Calculated properties

DFT-r2SCAN run on lead titanium oxide Pb8Ti8O23 (Pm, #6) finished: volume of the conventional unit cell = 525.7 Å³, number of formula units Z = 1, volume per atom = 13.48 Å³
DFT-PBE run on In2O3 (Pbcn) finished: volume of the conventional unit cell (20 atoms) = 255.1 Å³